Within SCAN, SnSe<sub>2</sub> (space group P4<sub>2</sub>/mnm, no. 136) is found to have a volume of the conventional unit cell (6 atoms) of 166.9 Å³. Within LDA, CaCd<sub>2</sub>La (space group Fm-3m, no. 225) is found to have a volume of the conventional unit cell of 426.7 Å³ and a number of formula units Z of 4. CdHg4SSe4 (space group Imm2) was studied in PBE, where its volume of the conventional unit cell equals 596.3 Å³, its number of formula units Z equals 2 and its volume per atom equals 29.82 Å³. Ta<sub>2</sub>SiGe (space group Pmmm, no. 47) was studied in LAK, where its volume of the conventional unit cell equals 66.35 Å³ and its number of formula units Z equals 1. Ga<sub>3</sub>B<sub>2</sub>Sb<sub>5</sub> (space group Imm2, no. 44) was studied in r²SCAN, where its volume of the conventional unit cell equals 481.9 Å³ and its number of formula units Z equals 2. Within r²SCAN+rVV10, MnI<sub>2</sub> (space group P-3m1, no. 164) is found to have a volume of the conventional unit cell (Z = 1) of 100.7 Å³. LaGaO<sub>3</sub> (space group P4/mbm, no. 127) was studied in r²SCAN, where its volume of the conventional unit cell (Z = 2) equals 117.5 Å³. LaAuS<sub>2</sub> (space group C2/m, no. 12) was studied in r²SCAN, where its volume of the conventional unit cell equals 228.2 Å³, its number of formula units Z equals 2 and its volume per atom equals 28.53 Å³. Within PET-OMat-S (machine-learned potential), Ca<sub>8</sub>Cu<sub>3</sub>Ni (space group Pm, no. 6) is found to have a volume of the conventional unit cell of 356.3 Å³ and a number of atoms in the cell of 12. Within r²SCAN+D3(BJ)-ATM, Y<sub>6</sub>In<sub>2</sub>N (space group Fm-3m, no. 225) is found to have a volume of the conventional unit cell of 905.8 Å³ and a number of atoms in the cell of 36. Within r²SCAN+D3(BJ)-ATM+SOC, YLiGe (space group P6<sub>3</sub>mc, no. 186) is found to have a volume of the conventional unit cell of 118.5 Å³ and a number of formula units Z of 2. La<sub>2</sub>PTe (space group P4/mmm, no. 123) was studied in WC, where its volume of the conventional unit cell (4 atoms) equals 119.1 Å³.